We ran r2SCAN on Fe2NiAl4 (I4/mmm) and found that its E_form is -0.31 eV atom⁻¹. We ran WC on Mg3Be3Se4Te2 (P3m1) (remark: doubtful: it includes the strain energy of another functional's geometry) and found that its E_form is -0.78 eV atom⁻¹. We ran r²SCAN+rVV10 on Pb2HgCl6 (Pnnm) and found that its E_form is -1.18 eV atom⁻¹. When CsIn2NpBr6 (R3) is calculated with r²SCAN+U, the E_form is -1.48 eV atom⁻¹. We ran r2SCAN on SrGa2AsPO7 (R3) and found that its E_form is -2.14 eV atom⁻¹. We ran HSE06+D3 on ordered In0.5Al0.5Sb (I-42d) and found that its E_form is -0.15 eV atom⁻¹. When Sc6UO12 (R-3) is calculated with PBEsol, the E_form is -3.53 eV atom⁻¹. When AgSe (R-3m) is calculated with r2SCAN, the E_form is -0.01 eV atom⁻¹. When Ba2MgTe2I2 (I4/mmm) is calculated with LAK, the E_form is -1.66 eV atom⁻¹. When ZnGePSb (Cc) is calculated with r2SCAN, the E_form is -0.14 eV atom⁻¹. When CaZnO2 (Pna2_1) is calculated with r2SCAN, the E_form is -2.34 eV atom⁻¹. We ran r²SCAN+rVV10 on Ag2HfTiO2(AsO4)2 (Pna2_1) and found that its E_form is -1.97 eV atom⁻¹.